DFT results

With r2SCAN, we obtain for intermetallic NaHg<sub>5</sub> (space group #65) an electrons per atom (filled shells, Hg 5d) of 10 and a band centre from the Fermi level (filled shells, Hg 5d) of -7.26 eV.

Calculations on Sn-119 Moessbauer spectrometry of Ni<sub>2</sub>AuSn<sub>2</sub>Sb<sub>2</sub> (nickel gold tin antimonide) (space group #166) with r2SCAN yield an isomer shift against CaSnO3 or SnO2 (Sn) of 2.25 mm/s, a quadrupole splitting (Sn) of -0.58 mm/s, a field gradient Vzz (Sn) of 6.94 ×10²¹ V/m² and a field gradient's asymmetry (Sn) of 0.00.

Calculations on SrEu(OH)<sub>2</sub>I<sub>2</sub> (space group #8) with r2SCAN yield a hole mass (along b) of 35 m_e.

With r2SCAN with HSE06 band edges, we obtain for arsenic incorporated on the silicon sublattice (As<sub>Si</sub>) in MgHgSi<sub>2</sub>P<sub>4</sub> (space group #82) (Wyck. 2d, x/a = 0, y/b = 0.5, z/c = 0.75) a unpaired electrons (charge +1) of 0.00, a unpaired electrons (charge 0) of 1 and a unpaired electrons (charge -1) of 0.00.

Calculations on TiSb<sub>3</sub>S<sub>8</sub> (space group #166) (at T = 300 K) with r2SCAN+rVV10 yield a median speed (heat carriers along the worst direction) of 1.6 km/s and a median lifetime (heat carriers along the worst direction) of 62 ps.

With MS1, we obtain for antimony incorporated on the sulfur sublattice (Sb<sub>S</sub>) (site 2 of 7) in Nb<sub>2</sub>Mo<sub>2</sub>S<sub>7</sub>Se (space group #6) (substitution level 1/14) a density of states within about 0.4 eV of the Fermi level of 0.467 states/eV per atom.

With r2SCAN, we obtain for a dilute In solute in Y2CuGe3 (space group Fmmm) a heat of solution of In of 0.67 eV, a heat of solution of In at saturation of 0.69 eV and a change of volume by one atom of In of 10.8 Å³.

With r2SCAN+U, we obtain for Tl<sub>2</sub>VF<sub>6</sub> (thallium vanadium fluoride) (space group #12) a mean electron effective mass of 11.00 m_e.

With r2SCAN+U and HSE06, we obtain for MnSbF4 (space group I41/amd) a static dielectric constant of 28.0.

Calculations on C28H16Cu2FeN12 (space group P-1) with r2SCAN+rVV10 yield an electrons per atom (filled shells, N 2p) of 3.5, a band centre from the valence band top (filled shells, N 2p) of -5.09 eV, an electrons per atom (filled shells, H 1s) of 0.6 and a band centre from the valence band top (filled shells, H 1s) of -7.20 eV.

With r2SCAN+rVV10, we obtain for Ba<sub>8</sub>Rh<sub>3</sub>S (barium rhodium sulfide) (space group #166) a field gradient Vzz (Rh) of -4.47 ×10²¹ V/m², a field gradient's asymmetry (Rh) of 0.44, a field gradient Vzz (S) of 1.24 ×10²¹ V/m², a field gradient's asymmetry (S) of 0.00, a quadrupole coupling size (S) of 2.08 MHz and a highest NQR line (S) of 1.04 MHz.

Calculations on intermetallic V<sub>3</sub>Fe (space group #223) with r2SCAN yield a highest mode slope of 2.5 cm-1/GPa, a highest mode Gruneisen parameter of 1.28, a least Gruneisen parameter of modes from 50 cm-1 of 1.0 and a bulk modulus of 182 GPa.

Calculations on PdAu<sub>2</sub>F<sub>8</sub> (palladium gold fluoride) (space group #14) (at T = 300 K) with r2SCAN yield a frequency below which heat is carried (50%) of 35 cm-1 and a frequency below which heat is carried (90%) of 107 cm-1.

Calculations on Rh<sub>2</sub>Pd<sub>2</sub>SbAs (space group #99) (uniaxial [110] strain of +2%, laterally clamped) with MACE-MPA-0 (machine-learned potential) yield an energy relative to the unstrained cell of 3.686 meV/atom and a uniaxial stress, positive in tension of 3.346 GPa.

Calculations on Cd2Br3Cl (space group Pm) with r2SCAN+rVV10 yield a layer spacing in the crystal of 6.21 Å and a shortest contact between layers of 3.81 Å.

Calculations on Rb<sub>3</sub>LaTb<sub>2</sub>Se<sub>6</sub> (rubidium lanthanum terbium selenide) (space group #12) with r2SCAN+rVV10 (remark: 4f levels left out) yield an energy above hull of 5 meV/atom and a density of 5.23 g/cm³.

With r2SCAN+rVV10, we obtain for non-crystalline Si<sub>19.1</sub>Ca<sub>10.6</sub>P<sub>4</sub>B<sub>2.9</sub>O<sub>63.3</sub> (remark: a learned potential made the glass) a harmonic heat capacity (500 K) of 0.940 J/(g K) and a harmonic heat capacity (600 K) of 0.995 J/(g K).

With HSE06, we obtain for Cs<sub>3</sub>YU<sub>2</sub>Te<sub>6</sub> (cesium yttrium uranium telluride) (space group #12) a theoretical least direct gap of 1.24 eV.

Calculations on intermetallic TiNbNi<sub>2</sub>Zn<sub>2</sub> (space group #164) with r2SCAN yield a density of states within about 0.2 eV of the Fermi level of 0.455 states/eV per atom.

With HSE06, we obtain for the (001) facet of MnF<sub>5</sub> (manganese fluoride) (space group #4) (terminated by half a layer of F, with F, Mn, half a layer of F and F beneath, from the bulk band edges) (remark: The electron affinity lies outside the usual range, so it may be wrong) a surface ionization energy of 11.51 eV.

With r2SCAN, we obtain for K4Hf5O12 (space group P-3m1) (at 600 K) a frequency below which heat is carried (50%) of 62 cm-1 and a frequency below which heat is carried (90%) of 258 cm-1.

With HSE06+SOC, we obtain for free carriers (electrons) in barium magnesium tantalate (space group #164) a highest power factor over relaxation time (with a coefficient of at least 100 microvolt per K, 300 K) of 5.3 ×10¹⁰ W/(m K² s).

With r2SCAN+rVV10 with HSE06 band edges, we obtain for a sulfur vacancy (V<sub>S</sub>) in Ag<sub>2</sub>Al<sub>2</sub>Te<sub>3</sub>S (space group #5) (growth conditions most conducive to defect formation) a formation energy with Fermi level at valence band top (charge +2) of 1.15 eV, a formation energy with Fermi level at valence band top (charge 0) of 1.51 eV, a formation energy with Fermi level at valence band top (charge -1) of 3.13 eV and a formation energy with Fermi level at valence band top (charge -2) of 5.17 eV.

Calculations on Pmn21 WTe2(001) on P-4m2 InGaSb2(100) [zincblende (110)] with r2SCAN+rVV10 yield a shortest distance across of 3.41 Å and an interface dipole of 0.22 eV.

Calculations on Mg<sub>2</sub>MnNbO<sub>6</sub> (magnesium manganese niobium oxide) (space group #1) with r2SCAN+U yield an elastic constant (C44) of 80.0 GPa, an elastic constant (C55) of 95.0 GPa, an elastic constant (C66) of 93.4 GPa, an elastic constant (C14) of 1.9 GPa, an elastic constant (C15) of -9.8 GPa and an elastic constant (C16) of 14.4 GPa.

With r2SCAN, we obtain for V2Al (space group Cmcm) (+2% biaxial strain in the (010) plane) a lowest optical phonon at the zone centre (negative if imaginary) of 143.5 cm⁻¹.

With HSE06+SOC, we obtain for free carriers (electrons) in Ag<sub>5</sub>(PO<sub>4</sub>)Te (space group #129) a Seebeck coefficient at 300 K (doping 1e+18 per cm³) of -343 μV/K, a Seebeck coefficient at 300 K (doping 1e+19 per cm³) of -161 μV/K and a Seebeck coefficient at 300 K (doping 1e+20 per cm³) of -49 μV/K.

Calculations on PaReAl2 (space group P21/m) with r2SCAN yield a plasma frequency of 2.32 eV, a rms Fermi velocity of 2.56 ×10⁵ m/s, a resistivity times mean free path of 24.9 ×10⁻¹⁶ Ω m², a lowest plasma frequency of 1.94 eV, a highest plasma frequency of 2.59 eV and a resistivity times mean free path along best axis of 21.0 ×10⁻¹⁶ Ω m².

Calculations on AuGeS (space group #29) with r2SCAN yield a volume of 19.7 Å³/atom.

With PBEsol, we obtain for RbYTe<sub>2</sub> (rubidium yttrium telluride) (space group #194) a lowest optical phonon at the zone centre (negative if imaginary) of 29.93 cm⁻¹, a mean lattice thermal conductivity at 300 K of 2.293 W/(m K), a lattice thermal conductivity across the c axis at 300 K of 2.623 W/(m K), a lattice thermal conductivity along the c axis at 300 K of 1.634 W/(m K) and a mean lattice thermal conductivity at 300 K with a single isotope of each element of 2.316 W/(m K).

Calculations on RbYP<sub>2</sub>O<sub>7</sub> (space group #14) with r2SCAN yield an electron density of states mass of 0.54 m_e, an effective density of conduction states at 300 K of 1e+19 per cm³, a distance to the next conduction band of 0.91 eV, a hole mass of 9.2 m_e, a hole density of states mass of 7.3 m_e and an effective density of valence states at 300 K of 4.9e+20 per cm³.

With r2SCAN+rVV10, we obtain for C<sub>11</sub>H<sub>7</sub>N (space group #4) a hole mass (at 2° from the normal to the bc plane) of 1.4 m_e and a hole mass (at 2° from c) of 3.7 m_e.